Calculated properties

W2Ru3Ag3 (Amm2) | SCAN+rVV10 | cell volume V (16 atoms): 241.7 Å³
α-bismuth(I) iodide | r2SCAN+rVV10 | cell volume V (Z = 16): 1288 Å³ | volume per atom: 40.26 Å³
SnIrNb (P6̄2m) | r2SCAN meta-GGA | cell volume V: 165.0 Å³ | number of formula units Z: 3
Rb3BaBi(P2O7)2 (P21) | r2SCAN meta-GGA | cell volume V (46 atoms): 773.3 Å³ | volume per atom: 16.81 Å³